According to r2SCAN, monoclinic Y-Ru-In compound Y₁₆Ru₅In₁₄ (P2/m) has a magnetization of 0.002 T and a spin polarization ratio at the Fermi level of 0.0 %.